| Crystal | Space group | Functional | Current-weighted carrier mean free path ℓ (300 K) [nm] | Spin polarisation of the current towards the majority spin [%] |
|---|---|---|---|---|
| EuPdTl$_{2}$ | Cmcm | GGA-PBEsol | 6.6 | -7 |